crystal	symmetry	system	method	remark	result
LiDyO2	Pnma, #62	-	DFT (r2SCAN)	-	mean onsite force constant of the lithium atoms 81 N/m; mean onsite force constant of the dysprosium atoms 257 N/m; mean onsite force constant of the oxygen atoms 161 N/m
CuSnIrS4	Imma, #74	T = 300 K	DFT (r2SCAN)	-	cubic-to-harmonic force ratio in percent at classical thermal displacements 15; percentage contribution of four-phonon processes to the scattering of heat-carrying phonons 13; off-diagonal contribution to lattice thermal conductivity in percent 3
Ag2Co2GeO6	C2/m, #12	-	hybrid DFT (HSE06)	-	computed bandgap 3.00 eV
RhIr5	Cmmm, #65	-	DFT (r2SCAN)	-	unscreened intraband plasma energy 9.20 eV; lowest unscreened intraband plasma energy over electric-field directions 8.73 eV; LSPR quality factor −ε′/ε″ (λ = 633 nm) 0.63; solar absorptance αs (opaque) 20 %; T_vis of a 10 nm film 9 %; bandwidth of hyperbolic dispersion 0.00 eV
MnRhPuO6	C2/c	-	r2SCAN+U shifted to the HSE06 gap	-	n(0) 3.25; optical permittivity ε_opt 10.6; index of refraction n for 589 nm light 3.19; long-wavelength birefringence 0.373; birefringence (λ = 589 nm) 1.090; E_onset (direct absorption, α = 1/μm) 1.33 eV
CuCoF3	P-1, #2	-	r2SCAN+U	-	average volume per atom 11.7 Å³/atom
ZrReSi	P-62m, #189	-	Ziman's formula (on r2SCAN's electron-phonon coupling, with PBEsol's spin-orbit correction)	-	d ln ρe-ph/dT at T = 300 K (r2SCAN, SOC-corrected where applicable) 0.392 % per K
Na3LaU2Se6	C2/m, #12	-	r2SCAN+rVV10	-	hole effective mass along the a axis 1.7 m_0; hole effective mass along the b axis 1.8 m_0; out-of-plane hole effective mass (⊥ ab) 40 m_0
CsKCaI4	I4mm, #107	-	r2SCAN+rVV10	-	formation energy relative to the convex hull 71 meV per atom; crystal binding energy relative to isolated atoms 3.13 eV per atom; density ρ 3.56 g/cm^3; SOC-corrected formation energy -1.725 eV per atom
amorphous Si60Ca29Mg11 oxynitride with 53% N	-	-	r2SCAN+rVV10	a learned potential made the glass	density ρ 2.905 g/cm^3; Young's modulus 123.914 GPa; average number of nearest neighbors per cation 4.643; average bond length 2.024 angstrom; formation energy -2.107 eV per atom
ordered Hf0.5Ti0.5O2	I4_1/a, #88	p-type carriers	HSE06 + SOC	-	largest ratio of power factor to scattering time at 300 K 15 ×10¹⁰ W/(m K² s); largest ratio of power factor to scattering time at 600 K 37 ×10¹⁰ W/(m K² s); largest ratio of power factor to scattering time at 900 K 46 ×10¹⁰ W/(m K² s)
Ba5V3O12Cl apatite	-	T = 300 K	DFT (r2SCAN)	-	κ_lat 1.2 W m-1 K-1; lattice thermal conductivity without isotope scattering 1.2 W m-1 K-1; polycrystalline lattice thermal conductivity (100 nm grain size) 0.95 W m-1 K-1; thermal diffusivity due to phonons 0.63 mm²/s; constant-volume volumetric heat capacity ρc_v 1.84 MJ/(m³ K); heat-capacity-weighted anharmonic linewidth (% of frequency) 4.7